Calculated properties

[the Bethe-Salpeter equation (on r2SCAN's bands)] Cs3BeH5 (I4/mcm): binding energy of the lowest singlet exciton by the Bethe-Salpeter equation = 0.479 eV
[r²SCAN] Ca2AuBi (Fm-3m): density = 7.43 g/cm³, cohesive energy = 3.40 eV/atom, states at Fermi level = 0.00 per eV per atom
[r²SCAN] NiMnTe2 (P-3m1): largest atomic moment = 4.22 μB, magnetisation = 0.40 T, size of the spin polarisation at Fermi level = 91 %, lead of parallel spins over the best other order = 65 meV per magnetic atom
[r2SCAN+rVV10] KCuHfTe2S (Cmcm): theoretical least direct gap = 0.14 eV